Ge1 O6 Pb2 [P4₂/mnm, #136] by r2SCAN meta-GGA -> unit cell volume (Z = 2) 222.3 Å³, volume per atom 12.35 Å³
Ag1 Al1 P2 S1 Se5 [P1, #1] by SevenNet-0+D3(BJ) (machine-learned potential) -> unit cell volume 221.4 Å³, number of formula units Z 1, volume per atom 22.14 Å³